Simulation summary

Formula & Symmetry & Case & Theory & Remark & Result \\
\hline
K$_3$Am(PO$_4$)$_2$ & P2$_1$/m & - & r²SCAN & - & depth of the other spin channel's band edge below the valence band maximum 1.71 eV; CBM offset between the two spin channels 2.49 eV \\
Ti$_2$TeSe$_3$ & C2/m & - & r2SCAN+rVV10 & metallic, and in good metals electrons carry most of the heat & B/G 1.48; longitudinal acoustic velocity 3.39 km s⁻¹; transverse sound velocity 2.02 km s⁻¹; mean sound velocity v$_m$ 2.24 km s⁻¹; Debye characteristic temperature 232 K; κ$_L$,min 0.50 W/(m·K) \\
BeGe$_5$Sb$_2$ & P$\bar{4}$m2 & start: HSE06 & G₀W₀@HSE06 with spin-orbit coupling & - & class margin from G₀W₀ quasiparticle energies 0.76 eV; E$_{inv}$ (G0W0, negative for inverted bands) 0.76 eV \\
Li$_2$ZnGeF$_6$ & R3 & - & r²SCAN & - & energy above the ground-state hull 136 meV per atom; energy of cohesion 3.99 eV atom⁻¹; density 3.99 g/cm³ \\
monoclinic HfO$_2$ & P2$_1$/c & (La$_{Hf}$–Mg$_{Hf}$) defect complex & PBE0 & the host may rearrange around La_Hf–Mg_Hf(-1) & (−/3−) transition level above the valence band 2.26 eV \\
Ba$_2$PdS$_3$ & Immm & (011) face, terminated by half a layer of S, with Ba beneath & r2SCAN+rVV10 & - & work function φ 3.9 eV \\
LaPdScSe$_3$ & P2$_1$/m & - & HSE06 with spin–orbit coupling & - & intrinsic σ/τ along the most conductive axis at 300 K 0.040 ×10¹⁸ per Ω m s; intrinsic σ/τ along the most conductive axis at 600 K 0.80 ×10¹⁸ per Ω m s; intrinsic σ/τ along the most conductive axis at 900 K 2.7 ×10¹⁸ per Ω m s; σ$_2$/τ (undoped, 300 K) 0.030 ×10¹⁸ per Ω m s; σ$_2$/τ (undoped, 600 K) 0.62 ×10¹⁸ per Ω m s; σ$_2$/τ (undoped, 900 K) 2.2 ×10¹⁸ per Ω m s \\
LiBaAgSiS$_4$ & I$\bar{4}$ & - & r2SCAN with spin–orbit coupling & - & energy separation of the spin-split valence bands 0.00 meV; conduction-band spin splitting 0.00 meV \\
K$_2$ThTeO$_6$ & Fm$\bar{3}$m & - & r2SCAN shifted to the HSE06 gap & - & photon energy hν at the 10 per micron onset of direct absorption 5.99 eV; 589 nm absorption coefficient due to k-conserving transitions 0.00 per μm; theoretical maximum power conversion efficiency of a 0.5 μm thick solar cell from direct absorption 0.0 % \\
In6P3AsSb2 & P3m1 & - & PET-OMat-S (machine-learned potential) & - & isotropic shear modulus μ (Hill approximation) 21.78 GPa; Hill-averaged Young's modulus 56.51 GPa; elastic modulus C$_{11}$ 78.25 GPa; elastic modulus C$_{12}$ 30.16 GPa; elastic modulus C$_{13}$ 28.56 GPa; elastic modulus C$_{33}$ 87.50 GPa \\
PrSmS$_3$ & Pnma & (101) face & r2SCAN+rVV10 & - & surface energy 0.8 J m-2 \\
CaCe2PN5 & I4/mcm & - & r²SCAN & - & enthalpy of formation -1.4 eV atom⁻¹ \\
LiTlS2 & I-42d & - & r²SCAN & - & shortest Li–S distance 2.43 Å; shortest Tl–S distance 2.55 Å \\
BaAg(SeO4)2 & P-1 & - & r2SCAN and HSE06 & - & largest ω$_{LO}$ among the polar modes 925 1/cm \\
Y$_2$ZrIr$_4$Ge$_3$ & P$\bar{4}$m2 & Mössbauer signal from 193Ir nuclei & r²SCAN & - & mean IS (vs. metallic Ir) 0.39 mm/s \\
Gd$_2$Co$_{17}$ & R$\bar{3}$m & - & r²SCAN & - & DOS(E$_F$) 0.85 per eV per atom \\
AcGaSe3 & C2/m & - & r2SCAN+rVV10 & - & m$_e$* at 14° from [10$\bar{1}$] 0.51 m_0; conduction-band effective mass along b 0.52 m_0; electron effective mass at 35° from the normal to the ab plane 0.72 m_0 \\
Ga$_2$AlBAs$_4$ & I$\bar{4}$2m & - & GGA-PBEsol & - & minimum optical phonon frequency ω$_{min}$ at the Γ point (imaginary modes negative) 92.99 1/cm \\
HfPtZn & Cmcm & - & r²SCAN & - & elastic stiffness constant C$_{44}$ 39.2 GPa; elastic stiffness constant C$_{55}$ 88.0 GPa; elastic stiffness constant C$_{66}$ 80.9 GPa \\
Tl$_3$InTiGeO$_{10}$ & Pmn2$_1$ & - & HSE & - & enthalpy of formation -1.4 eV atom⁻¹ \\
BaSn$_3$Sb$_2$ & C2/m & - & HSE & - & calculated E$_g$ 0.0 eV \\
CuAsSe & Pnma & - & r²SCAN & - & B/G 2.54; longitudinal acoustic velocity 4.31 km s⁻¹; transverse sound velocity 2.19 km s⁻¹; mean sound velocity v$_m$ 2.45 km s⁻¹; Debye characteristic temperature 263 K; κ$_L$,min 0.63 W/(m·K) \\
Nb$_2$TiSiC$_4$ & P3m1 & +2.4% uniaxial strain along [11-20] & MS1 & - & density of states within about 0.2 eV of the Fermi energy 0.395 states/eV per atom; total energy per atom referenced to zero strain 3.368 meV per atom; applied uniaxial stress (σ > 0 for tension) 3.235 GPa \\
Hf$_4$ZrSe$_8$Te$_2$ & Cm & nanosheet, 1 layer & HSE06+D3(BJ) & - & calculated E$_g$ 0.5 eV \\
Sc$_9$Mg$_5$Ni$_4$ & P4/mmm & - & r²SCAN & - & spectral position of the reflectivity minimum 620 nm; reflectance at the dip minimum 49 % \\
Na$_2$Zn(SeO$_4$)$_2$·2H$_2$O & P$\bar{1}$ & - & r²SCAN & - & elastic stiffness constant C$_{24}$ 5.0 GPa; elastic stiffness constant C$_{25}$ 1.2 GPa; elastic stiffness constant C$_{26}$ 6.8 GPa; elastic stiffness constant C$_{34}$ 9.9 GPa; elastic stiffness constant C$_{35}$ -1.8 GPa; elastic stiffness constant C$_{36}$ -2.4 GPa \\
TaAlSeCl4 & C2 & - & DD-r2SCANH & - & calculated direct band gap 2.058 eV \\
SnGeSi4 & I-4m2 & - & HSE & - & calculated largest energy gap near the Fermi level 0.807 eV; calculated electronic gap between occupied and empty levels 0.807 eV \\
MgRuSn$_4$ & I4/mcm & - & r2SCAN with spin–orbit coupling & The undoped crystal's own electrons and holes change the coefficient by 10 μV/K or more up to 10²¹ per cm³ at 300 K, up to 10²¹ at 600 K and up to 10²¹ at 900 K, and the second set's often at heavier doping and lower temperature too. Those values, of which some even have their sign reversed, hang on the overlap, and on giving electrons and holes the same relaxation time. HSE06 gives these bands no gap & σ$_a$/τ (undoped, 300 K) 56 ×10¹⁸ per Ω m s; σ$_a$/τ (undoped, 600 K) 58 ×10¹⁸ per Ω m s; σ$_a$/τ (undoped, 900 K) 61 ×10¹⁸ per Ω m s; intrinsic c-axis conductivity per unit relaxation time (σ$_c$/τ) at T = 300 K 250 ×10¹⁸ per Ω m s; intrinsic c-axis conductivity per unit relaxation time (σ$_c$/τ) at T = 600 K 290 ×10¹⁸ per Ω m s; intrinsic c-axis conductivity per unit relaxation time (σ$_c$/τ) at T = 900 K 320 ×10¹⁸ per Ω m s \\
Pt (100)/SrTiO$_3$ (100) junction & - & - & r2SCAN+rVV10 & - & d$_{min}$ (film–substrate) 2.14 Å; interface dipole potential 1.41 eV \\
Bi2Cu2O2SeS & P4mm & - & HSE06 with spin–orbit coupling & - & intrinsic S at T = 600 K (DOS scattering model) -665 μV K⁻¹; intrinsic S at T = 900 K (DOS scattering model) -445 μV K⁻¹ \\
SrCa$_2$S$_3$ & Immm & at 600 K & r²SCAN & - & lattice component of thermal conductivity (κ$_l$) 4.3 W/(m·K); κ$_{lat}$ without phonon-isotope scattering 4.4 W/(m·K); κ$_{lat}$ (grain size 100 nm) 3.0 W/(m·K); lattice thermal diffusivity (D$_{lat}$) 2.6 mm²/s; constant-volume volumetric heat capacity ρc_v 1.65 MJ/(m³ K); mode-heat-capacity-weighted average anharmonic linewidth as a percentage of frequency 2.6 \\